First-principles data

single-layer WSe2/amorphous Ta0.7Mg0.3O2.05 interface | r2SCAN meta-GGA (remark: a learned potential made the glass; this method failed its lab check) | insulator density 6.276 g/cm³ | ε_inf (insulator) 3.546
Si/amorphous BO0.33N0.78 interface | r2SCAN meta-GGA (remark: a learned potential made the glass; this method failed its lab check) | insulator density 1.763 g/cm³ | ε_inf (insulator) 2.884
single-layer MoSe2/amorphous Si0.9Sn0.1O2 interface | r2SCAN meta-GGA (remark: a learned potential made the glass; this method failed its lab check) | insulator density 2.541 g/cm³ | ε_inf (insulator) 2.222
GaN/amorphous Hf0.7La0.3O1.59N0.18 interface | r2SCAN meta-GGA (remark: a learned potential made the glass) | insulator density 8.121 g/cm³ | ε_inf (insulator) 4.335
4H-SiC/amorphous Be0.9Ca0.1O interface | r2SCAN meta-GGA (remark: a learned potential made the glass) | insulator density 2.391 g/cm³ | ε_inf (insulator) 2.646